orthorhombic Ba1 Ca1 Sn1 in Pnma, (0 0 1) surface, Ba termination above Sn, from the bulk band edges by r2SCAN meta-GGA → conduction band minimum below the vacuum level 1.89 eV
rhombohedral S1 Sb2 Se2 in R-3m by r2SCAN with spin–orbit coupling (remark: The undoped crystal's own electrons and holes change the coefficient by 10 μV/K or more up to 10¹⁸ per cm³ at 300 K, up to 10¹⁹ at 600 K and up to 10²⁰ at 900 K, and the second set's often at heavier doping and lower temperature too. Those values hang on the gap, and on giving electrons and holes the same relaxation time. r2SCAN usually makes a gap too narrow. HSE06 gives these bands a gap of 0.18 eV) → thermoelectric power of the undoped crystal at 300 K -22 μV/K, thermoelectric power of the undoped crystal at 900 K 23 μV/K
tetragonal Au1 Pd1 Sn2 Sr1 in I-4m2 by r2SCAN meta-GGA → Fermi-level DOS including spin-orbit effects 0.44 per eV per atom
monoclinic Pd7 Ti3 in C2/m, (1 1 -1) surface by r2SCAN meta-GGA → surface energy per unit area 2.00 J/m^2
orthorhombic Ba1 Ca1 Mg4 P4 in Cmme by PET-MAD-S 1.6 (machine-learned potential) → softest optical mode frequency at q = 0 (negative if unstable) -64.08 cm⁻¹
C4H12N2O8P2Zn2 in P-1 by r2SCAN+rVV10 → energy above the convex hull 82 meV per atom, cohesive energy 4.42 eV/atom, ρ 2.63 g cm⁻³
trigonal Co1 F6 Sb1 Tl1 in P3 by r2SCAN+U → formation enthalpy -2.27 eV/atom
rhombohedral ordered MgTe0.5Se0.5 in R3m, As_Te center by the study of a defect (r2SCAN+rVV10, against HSE06's band edges) → defect formation energy at mid-gap under the most favorable growth conditions 0.81 eV
NaCrF4 in P21/c by HSE06 hybrid DFT (remark: without scattering by spins) → lattice contribution to the a-axis thermal conductivity at 300 K (HSE06 + BTE) 1.25 W/(m K), HSE06 phonon thermal conductivity in the b direction at 300 K from Boltzmann transport theory 1.72 W/(m K), κ_L,c (300 K, BTE, HSE06) 2.26 W/(m K), orientation-averaged phonon thermal conductivity at 300 K excluding phonon-isotope scattering (BTE with the HSE06 hybrid functional) 1.74 W/(m K), BTE-calculated κ_latt in the direction of easiest heat flow at 300 K (DFT-HSE06) 2.26 W/(m K)
Th2Ni5Rh5 in Pmmm, (011) surface by the study of adsorption in HSE06+D4 (starting from r2SCAN's structures) → N adsorption energy (HSE06+D4) -0.60 eV, O adsorption energy (HSE06+D4) -1.68 eV, E_ads(N) − E_ads(O) (HSE06+D4) 1.087 eV
orthorhombic Cd7 Cl1 H1 O1 S6 Se2 Zn2 in Cmc2_1 by HSE06+D3 → computed energy band gap 1.97 eV
cubic Co4 Ir1 Nb1 in F-43m by r2SCAN meta-GGA → softest optical mode frequency at q = 0 (negative if unstable) 115.3 cm⁻¹